Computed values

Crystal & Symmetry & System & Functional & Remark & Surface energy γ [J m⁻²] \\
\hline
D03-ordered Fe₃Al & - & (311) surface plane & DFT (r2SCAN) & - & 2.21 \\
double perovskite Ca₂NiWO₆ & - & (101̄) surface plane & r²SCAN+U & - & 1.23 \\
Hf₂TiIr₂In₃ & Amm2, #38 & (010) surface plane, a half-occupied layer of TiIn termination above In & DFT (r2SCAN) & - & 1.52 \\
CdAlGe₃Si₃AsS & R3m, #160 & (011̄5) surface plane & DFT (r2SCAN) & may be polar & 1.10 \\
LiCoB4 & Pbam & (021) surface & DFT (r2SCAN) & - & 1.87 \\
Ba7Sr(O2)8 & I-42m & (001) surface & DFT (r2SCAN) & - & 0.34 \\
Sn2SbSe6 & P-31m & (0001) surface & r²SCAN+rVV10 & - & 0.15 \\
Ta₅Sb₄ & I4/m, #87 & (100) surface plane, Sb termination above Ta & DFT (r2SCAN) & - & 1.10 \\
Sr₃CuNb₂O₉ & C2/m, #12 & (101̄) surface plane & r²SCAN+U+rVV10 & - & 1.16 \\
Cu₂Al & I4₁/amd, #141 & (001) surface plane, 22.2 Å film & EAM (force field) & - & 1.37 \\
MgNi₂O₄ & I4₁/a, #88 & (110) surface plane, a half-occupied layer of Mg termination above O & DFT (r2SCAN) & - & 1.22 \\
orthorhombic perovskite CaTiO₃ & - & (120) surface plane & r²SCAN+rVV10 & - & 1.50 \\
Ru₂AlSn & Fm3̄m, #225 & (110) surface plane, Ru₂AlSn termination above Ru₂AlSn & DFT (r2SCAN) & - & 1.87 \\
ScNi2Ga & Fm-3m & (111) surface, ending in half a plane of Sc over Ni & DFT (r2SCAN) & - & 1.84 \\
ThTc₃C & Pm3̄m, #221 & (310) surface plane & r²SCAN+rVV10 & - & 2.49 \\
Cd₃₀SnSe₂₁S₁₁ & Cm, #8 & (111) surface plane & r²SCAN+rVV10 & may be polar & 0.53 \\
Sc₃SiB₄ & P6̄m2, #187 & (101̄3) surface plane & DFT (r2SCAN) & - & 1.91 \\
Nb₁₅VMn₁₅Be & R3m, #160 & (0001) surface plane, no spin & DFT (r2SCAN) & - & 3.01 \\
Cu₃Si & Pm3̄m, #221 & (111) surface plane, 10.4 Å film & DFT (LDA) & doubtful: it includes the strain energy of another functional's geometry & 1.46 \\
LuBiO2 & R-3m & (11-20) surface, 5.1 Å film & vdW-DF-cx & - & 1.23 \\
TaMo₇Ge₄Si₁₂ & P4/mmm, #123 & (001) surface plane & DFT (r2SCAN) & - & 1.89 \\
MgVMo₃N₆ & P6̄c2, #188 & (101̄3) surface plane & DFT-PBEsol & - & 2.36 \\
Sr₂SiTe₂Se₂ & P2₁/m, #11 & (011) surface plane & DFT (r2SCAN) & - & 0.26 \\
Zn₂Ti₃O₈ & P6₃mc, #186 & (101̄3) surface plane & DFT (r2SCAN) & - & 1.00 \\